DFT results

| compound | symmetry | case | theory | remark | result |
|---|---|---|---|---|---|
| CaPdAgGe2 | I-4m2 | (001) surface, ending in Ge over PdAg | r²SCAN | - | work function Φ 4.45 eV |
| tetragonal LaOF(001) on top of hexagonal WSe2(0001) | - | - | r2SCAN+rVV10 | - | interfacial work of separation 0.370 J m-2; minimum atom–atom distance between film and substrate 3.01 Å; potential step due to the interface dipole 0.104 eV |
| CuMoO4-III | P-1, no. 2 | Co_Mo, 1 in 4 | vdW-DF2 | not the ground state; doubtful: the moment doesn't fit the electron count, so bands are partly filled on this k-mesh | net spin magnetic moment per cell 3.688 μ_B; largest local spin magnetic moment μ_spin 1.153 μ_B |
| BaSnBi | Cmcm, no. 63 | - | r2SCAN+rVV10 | - | DOS at EF with SOC 0.38 per eV per atom |